Calculated properties

Calculations on a Cu interstitial (Cuᵢ) in type-II clathrate Ge (under the most favorable growth conditions for the defect) with r²SCAN with HSE06 band edges yield a formation energy (EF = Eg/2) of 0.60 eV. Calculations on N on the Se site (N_Se) in Cd₄BeSe₅ in No. 82 (8g position, fractional coordinates 0.09, 0.82, 0.78, growth environment where the defect forms most readily) with r²SCAN+rVV10 with HSE06 band edges (remark: further charges may be stable) yield a formation energy (EF = Eg/2) of 3.07 eV. Calculations on C on N's site in Na2Li(NH2)3 in P42/m (site 8k at 0.2 0.72 0.34, in equilibrium with the phases into which the crystal would decompose) with r²SCAN with HSE06 band edges yield a formation energy (EF = Eg/2) of 2.40 eV. Calculations on Al vacancy in CuAl3P2Se2 in P-4m2 (site 2f at 0.5 0.5 0.26, in the growth that favours it most) with r²SCAN with HSE06 band edges (remark: further charges may be stable) yield a formation energy (EF = Eg/2) of 3.01 eV. Calculations on interstitial H in AgCd2GaS4 in I-42m (in the growth that favours it most) with r²SCAN with HSE06 band edges yield a formation energy (EF = Eg/2) of 1.15 eV. Calculations on an As-on-Cu antisite defect (As_Cu) in CuAsO₄ in No. 12 (chemical potentials set by the host's decomposition products) with r²SCAN+rVV10 with HSE06 band edges (remark: further charges may be stable) yield a formation energy (EF = Eg/2) of 1.29 eV. With r²SCAN+rVV10 with HSE06 band edges, we obtain for N on the Se site (N_Se) in SbAs₃Se₆ in No. 11 (2e site at (0.6, 0.25, 0.44), most favorable growth conditions for the defect) a formation energy (EF = Eg/2) of 2.24 eV. Calculations on a Ga self-interstitial (Gaᵢ) in β-Ga₂Se₃ (under the most favorable growth conditions for the defect) with r²SCAN with HSE06 band edges yield a formation energy (EF = Eg/2) of 2.01 eV. With r²SCAN with HSE06 band edges, we obtain for F on the O site (F_O) in scheelite-type KIO₄ (chemical potentials set by the host's decomposition products) a formation energy (EF = Eg/2) of 0.69 eV. Calculations on the O vacancy (V_O) in BaPd(PO₄)₂ in No. 12 (Wyckoff 4i, x = 0.32, y = 0, z = 0.88, at equilibrium with the decomposition phases) with r²SCAN with HSE06 band edges (remark: further charges may be stable) yield a formation energy (EF = Eg/2) of 2.22 eV. Calculations on the O vacancy (V_O) in BaWO₄-II (4e site at (0.22, 0.73, 0.55), most favorable growth conditions for the defect) with r²SCAN with HSE06 band edges (remark: further charges may be stable) yield a formation energy (EF = Eg/2) of -0.31 eV. Calculations on the Cu vacancy (V_Cu) in AgCuHgSiSe₄ in No. 82 (under the most favorable growth conditions for the defect) with r²SCAN with HSE06 band edges yield a formation energy (EF = Eg/2) of 0.32 eV.